Computed values

Formula & Space group & Functional & Result \\
\hline
trigonal AgSnSb & P3m1 & vdW-DF2 & unit cell volume 90.64 Å³; number of atoms in the cell 3 \\
monoclinic Si₂GeO₆ & C2 & rigid-ion Morse (force field) & unit cell volume (18 atoms) 247.3 Å³; volume per atom 13.74 Å³ \\
tetragonal SrMgSF₂ & P4mm & r2SCAN & unit cell volume (Z = 1) 87.30 Å³ \\
Nb2MoAl & P42/mmc & LDA & unit cell volume (8 atoms) 126.9 Å³ \\
tetragonal NdCo₄B₄ & P4₂/n & PBE & unit cell volume 188.8 Å³; number of atoms in the cell 18 \\
orthorhombic Cu₂NpIrO₈ & Cmmm & r2SCAN+U & unit cell volume 283.9 Å³; number of formula units Z 2 \\
rhombohedral BiSbAs₂ & R3m & r2SCAN+rVV10 & unit cell volume (hexagonal axes) 337.8 Å³; number of atoms in the cell 12; volume per atom 28.15 Å³ \\
tetragonal Zn₂Ga₃MoO₈ & P4₃22 & HSE06 & unit cell volume (56 atoms) 595.8 Å³ \\
Ba2Mn2O5 & C2 & HSE06 & unit cell volume 778.7 Å³; number of formula units Z 6 \\
cubic Ta₃NbCo₄Ge₄ & P-43m & SevenNet-0 (machine-learned potential) & unit cell volume 190.8 Å³; number of formula units Z 1 \\
monoclinic MgCdZn₆O₈ & Cm & PBEsol & unit cell volume 392.6 Å³; number of atoms in the cell 32 \\
orthorhombic Lu₂Ir₅B₄ & Fmmm & r2SCAN & unit cell volume (Z = 4) 593.1 Å³ \\
trigonal ordered Ge₀.₅Si₀.₅C & P3m1 & PBEsol & unit cell volume 182.1 Å³; number of atoms in the cell 16 \\
tetragonal Cu₃Ge & I4/mmm & LDA & unit cell volume 95.65 Å³; number of atoms in the cell 8 \\
trigonal Li₂NaTa₃O₉ & P-3m1 & PBEsol & unit cell volume (Z = 1) 184.4 Å³; volume per atom 12.29 Å³ \\
CuSn & P6/mmm & r2SCAN & unit cell volume 114.9 Å³; number of formula units Z 3 \\